Calculated properties

Task: estimate the optB88-vdW result for Ag1 Ca2 Cd1 in P4/mmm, #123.
Answer: unit cell volume (Z = 1) 105.8 Å³

Q: What does r2SCANh give for Sr3Sc4O9 in R3?
A: The unit cell volume (hexagonal axes, Z = 3) is 653.8 Å³.

Q: What does DFT (r2SCAN) give for Be12 Hf5 Y2 in R-3m, #166?
A: The unit cell volume (hexagonal axes) is 845.9 Å³ and the number of formula units Z is 3.

Task: estimate the hybrid DFT (HSE06) result for Li3 Mn1 Pt4 in Pmmm, #47.
Answer: unit cell volume 111.5 Å³ and number of atoms in the cell 8

Q: What does DFT (r2SCAN) give for As1 Gd3 Pd3 Sb2 in P3m1, #156?
A: The volume of the unit cell is 210.5 Å³ and the number of formula units Z is 1.

Q: What does DFT (r2SCAN) give for Mg2Zn2SiN4 in Pbca?
A: The unit cell volume is 878.4 Å³, the number of atoms in the cell is 72 and the volume per atom is 12.20 Å³.

Q: What does DFT (r2SCAN) give for Ag2 In1 Sb1 Se4 in Ama2, #40?
A: The unit cell volume (32 atoms) is 920.1 Å³ and the volume per atom is 28.75 Å³.

Task: estimate the r2SCAN+rVV10 result for C6H10N4 in P2_1/c, #14.
Answer: unit cell volume 299.6 Å³ and number of formula units Z 2

Task: estimate the DFT-PBEsol result for Cd1 Hg4 Se5 in I-4, #82.
Answer: cell volume 573.9 Å³ and number of formula units Z 2

Task: estimate the DFT (r2SCAN) result for Co8 Hf6 Sc3 in I4/mmm, #139.
Answer: volume of the unit cell 550.8 Å³ and number of formula units Z 2

Q: What does r2SCAN+rVV10 give for Al1 Cu1 Pd2 in I4/mmm, #139?
A: The unit cell volume (Z = 2) is 107.5 Å³ and the volume per atom is 13.43 Å³.

Task: estimate the MACE-MPA-0 (machine-learned potential) result for Ge6 Nb2 Ta1 in C222, #21.
Answer: unit-cell volume (Z = 2) 292.9 Å³

Q: What does BEEF-vdW give for Ba4 O1 S3 in P-43m, #215?
A: The volume of the conventional unit cell (Z = 1) is 311.4 Å³.

Q: What does revTPSS give for Ga3 Nb5 in I4/mcm, #140?
A: The conventional cell volume (Z = 4) is 529.3 Å³.

Q: What does DFT (r2SCAN) give for Ge1 Mg1 N4 Si2 in I-4, #82?
A: The volume of the conventional unit cell is 182.1 Å³, the number of formula units Z is 2 and the volume per atom is 11.38 Å³.

Q: What does MACE-MPA-0 (machine-learned potential) give for Pb3HgSe4 in R-3m?
A: The cell volume (hexagonal axes) is 684.5 Å³ and the number of atoms in the cell is 24.

Task: estimate the DFT (r2SCAN) result for Os2Ir2Pt in P3m1.
Answer: unit cell volume 71.80 Å³ and number of formula units Z 1

Q: What does DFT-PBEsol give for NaBeN in P63/mmc?
A: The unit-cell volume is 59.91 Å³, the number of atoms in the cell is 6 and the volume per atom is 9.986 Å³.

Task: estimate the PET-OMAD-S (machine-learned potential) result for Ge2 Nb1 Si2 Ta1 Ti2 in Pmm2, #25.
Answer: unit cell volume 123.5 Å³ and number of formula units Z 1

Q: What does DFT-PBE give for TaNbN2 in Cm?
A: The cell volume V is 175.4 Å³ and the number of formula units Z is 4.

Task: estimate the DFT-PBEsol result for Al6 Cd1 W3 Zn2 in Fmmm, #69.
Answer: unit cell volume 721.7 Å³, number of formula units Z 4 and volume per atom 15.03 Å³

Task: estimate the DFT (r2SCAN) result for Ga2 O4 V1 in Imma, #74.
Answer: cell volume V (Z = 4) 291.5 Å³ and volume per atom 10.41 Å³

Q: What does sX-LDA give for Cl4 Pb1 in I-42m, #121?
A: The unit cell volume (10 atoms) is 285.0 Å³.

Q: What does r2SCAN+rVV10 give for As4 Cs2 Ge1 Zn3 in C222, #21?
A: The cell volume V is 511.8 Å³, the number of atoms in the cell is 20 and the volume per atom is 25.59 Å³.